Computed values

We ran r²SCAN+rVV10 on tetragonal VNi3(101) on orthorhombic PdSe2(001) (remark: this method failed a lab check: work of separation) and found that its work of separation W_sep is 3.21 J/m2.